Task: estimate the r2SCAN+rVV10 result for CsYCdSe3 (Cmcm).
Answer: rms displacement at 298 K (Cs, a) 0.143 Å, rms displacement at 298 K (Cs, b) 0.132 Å, rms displacement at 298 K (Cs, c) 0.186 Å, rms displacement at 298 K (Y, a) 0.092 Å, rms displacement at 298 K (Y, b) 0.125 Å and rms displacement at 298 K (Y, c) 0.094 Å

Q: What does r2SCAN+U give for Ba3Fe2WO9 (P-3m1) (at 300 K)?
A: The lattice thermal conductivity within one 100 nm grain (a) is 3.3 W/(m K), the lattice thermal conductivity within one 100 nm grain (b) is 3.3 W/(m K) and the lattice thermal conductivity within one 100 nm grain (c) is 3.7 W/(m K).

Task: estimate the r²SCAN result for tetragonal magnesium copper tin phosphide (MgCuSn2P4) (I-4).
Answer: absorption of a small sphere in water (400 to 700 nm) 7.5 μm²/μm³ and absorption of a small sphere in water (700 to 1350 nm) 11 μm²/μm³

Q: What does r2SCAN+rVV10 give for a film of Pb(100) on AgLaOS(103), coincidence cell 2 (remark: this method failed a lab check: work of separation)?
A: The work of separation is 0.907 J/m².